Pd3Te2 (R32) by r2SCAN => phonon-limited resistivity at 300 K 18 μΩ cm
Cd3AlGa2Sb3Te3 (Cm) by r2SCANh (remark: doubtful: it includes the strain energy of another functional's geometry) => energy of mixing from CdAlSbTe and CdGaSbTe in the R3m structure 0.166 meV/atom
RuRh4Al5 (P4/mmm) by r2SCAN+rVV10 => volume 13 Å³/atom
Fd-3m La2Hf2O7(110) on Fm-3m PbSe(110) by r2SCAN+rVV10 => work of separation 0.433 J/m², shortest distance across 2.33 Å, interface dipole -0.487 eV
NiRhAu2 (P4mm) by r2SCAN => colour CIELAB (L*) 87, colour CIELAB (a*) -2, colour CIELAB (b*) 6, colour CIELAB (C*) 6
Y5Cu2Te (I4/mcm) by r2SCAN => shear modulus 27.6 GPa, Young's modulus 71.9 GPa, Poisson ratio 0.30, density 5.71 g/cm³, hydrostatic bulk modulus 60.4 GPa, universal anisotropy index 0.47
LaLuSe3 (Cmcm) by r2SCAN+rVV10 => density 6.93 g/cm³, energy above competing phases -10 meV/atom, cohesive energy 5.63 eV/atom
Fr3AmSb2O6 (P-3m1) by r2SCAN => electrons per atom (filled shells, Am 6d) 1.3, band centre from the valence band top (filled shells, Am 6d) -4.30 eV, electrons per atom (filled shells, Am 5f) 6.2, band centre from the valence band top (filled shells, Am 5f) -0.60 eV, electrons per atom (filled shells, Sb 5s) 1.3, band centre from the valence band top (filled shells, Sb 5s) -7.83 eV
CsTlWS4 (P21/m) by r2SCAN+rVV10 => distance to the next valence band 0.00 eV
Rb2MgCdF6 (Fm-3m) by r2SCAN => formation energy -3.1 eV/atom
amorphous HfSiO4 with a crystalline Nb3Ni overlayer, with 7 interfacial O atoms per nm² by r2SCAN (remark: a learned potential made the glass) => work function of the parted electrode 3.952 eV, unrelaxed work of separation 1.669 J/m²
TiPtGe (P21/m) by r2SCAN => formation energy -0.6 eV/atom
K3TbDy2O6 (C2/m) by r2SCAN (remark: 4f levels left out) => energy above hull 0.0 meV/atom, density 6.00 g/cm³
La2Mn2O3Se2 (I4/mmm), (103) facet, top layer a half-occupied layer of MnO, then Se, from the bulk band edges by r2SCAN => surface electron affinity 2.7 eV
Cu2HPS4 (P1) by SG4 => shear modulus (Hill average) 28.45 GPa, Young's modulus (Hill average) 71.74 GPa, Poisson's ratio (Hill average) 0.261, longitudinal speed of sound in a polycrystal 4.868 km/s, transverse speed of sound in a polycrystal 2.769 km/s, elastic Debye temperature 363.1 K
KCl3 (potassium trichloride) (P-1) by r2SCAN => lattice constant a 5.465 Å, lattice constant b 6.135 Å, lattice constant c 7.875 Å, density 1.878 g/cm³, mean distance to the nearest neighbour 2.481 Å, shortest distance between two atoms 2.167 Å
Sr2AgZnF8 (P-1) by r2SCAN => field gradient Vzz (Ag) -10.2 ×10²¹ V/m², field gradient's asymmetry (Ag) 0.36, field gradient Vzz (Sr) 0.68 ×10²¹ V/m², field gradient's asymmetry (Sr) 0.98, quadrupole coupling size (Sr) 5.02 MHz, highest NQR line (Sr) 0.768 MHz
CaHf(AsO4)2 (C2/m) by r2SCAN (remark: has imaginary modes; without LO-TO splitting) => highest zone-center phonon frequency 953 cm-1
La2NiRhO6 (P21/c) by r2SCAN+U => quadrupole coupling size (Ni) 5.33 MHz, highest NQR line (Ni) 3.03 MHz, field gradient Vzz (Rh) -16.9 ×10²¹ V/m², field gradient's asymmetry (Rh) 0.11
MnCoAl5 (P4/mmm) by r2SCAN + SOC => magnetic anisotropy constant -0.13 MJ/m³, magnetic anisotropy energy -0.084 meV per magnetic atom, spin magnetisation 0.39 T
CaB12H12 (calcium dodecahydro-closo-dodecaborate) (C2/c) by r2SCAN => static dielectric constant 6
BaMoS4 (I41/a), +2.4% biaxial strain in the (001) plane by r2SCAN => volume 29 Å³/atom
CaLaGa3S7 (P21), Si substituting for Ga, site 2a at 0.45 0.5 0.9, in the growth that favours it most by r2SCAN with HSE06 band edges => formation energy with Fermi level in mid gap 0.14 eV
NbPS (Immm) by r2SCAN => net magnetic moment 0.0 μB/atom
Bi6Ti3TeO18 (P1), Ti vacancy, site 1a at 0.36 0.04 0.78 by HSE06 => transition level above valence band (+1/0) 0.79 eV, transition level below conduction band (+1/0) 2.96 eV, transition level above valence band (0/-1) 1.50 eV, transition level below conduction band (0/-1) 2.24 eV, transition level above valence band (-1/-2) 1.55 eV, transition level below conduction band (-1/-2) 2.19 eV
Li3ZnGaS4 (P1), no spin by r2SCAN => calculated band gap 3.7 eV
BeO (10-10) [P63mc] grown on TlSe (110) [I4/mcm] by r2SCAN+rVV10 => work of separation 0.262 J/m², shortest distance across 2.96 Å, interface dipole -0.118 eV
alpha-aluminum oxide, C-vacancy pair (C_Al–V_O) by HSE06 (remark: C_Al–v_O(-2) can rearrange into a lower defect; C_Al–v_O(-4) can rearrange into a lower defect; C_Al–v_O(-4) may not be converged; C_Al–v_O can rearrange into a lower defect; the host may rearrange around C_Al–v_O(-4)) => transition level above valence band (-2/-4) 6.92 eV, transition level below conduction band (-2/-4) 1.19 eV
Fe4SbAs (Imma) by SevenNet-l3i5 (machine-learned potential) (remark: doubtful: it relaxed to a cell whose proportions differ from the given one's by over 8%) => formation energy 0.0 eV/atom
diamond cubic Si (Fd-3m), N on Si's site next to Sn on Si's site by HSE06 (remark: shallow levels aren't counted) => highest stable charge 1 e, lowest stable charge -1 e
BaCaBr4 (P2/c) by PBEsol, with HSE06's band energies => ambipolar mobility 2.1 cm²/(V s)
ZrPt5As (P4/mmm), neutral Zr vacancy, 28-atom cell, from the pure elements by PBEsol => formation energy 4.0 eV